DFT results

r2SCAN meta-GGA gives Mn2Cu2Al3 (Cmmm) a Drude plasma frequency of 3.66 eV, a r.m.s. Fermi speed of 4.50 ×10⁵ m/s, a ρλ of 17.7 ×10⁻¹⁶ Ω m², a minimum plasma frequency of 2.59 eV, a highest plasma frequency ωp in any direction of 4.57 eV and a resistivity × MFP along the best axis of 12.2 ×10⁻¹⁶ Ω m².